First-principles data

MnReF6 (space group R-3) by r2SCAN+U => magnetisation 0.21 T